| formula | space group | theory | onset of strong absorption (10 per μm) [eV] | reflectance at 589 nm [%] | refractive index at 589 nm | extinction coefficient at 589 nm | refractive index at 193 nm | extinction coefficient at 193 nm |
|---|---|---|---|---|---|---|---|---|
| K₂Au₂TiSe₄ | C222 | HSE06 | 2.627 | 22.62 | 2.814 | 0.005 | 1.931 | 1.201 |